Crystal; Space group; Case; Method; Result
Sr3Ga3Al; C2/m; (20-1) surface, ending in Sr over Sr and SrGa; r2SCAN; outer atoms move out from slab middle (Sr) 0.06 Å
(110)-oriented Ag3Rh(PO4)2 surface; C2/m, #12; outermost layer AgO (out of AgPO), subsurface P (out of AgPO) and 2 O; r2SCAN; "outer atoms move out from slab middle (Ag) -0.18 Å; outer atoms move out from slab middle (O) -0.17 Å"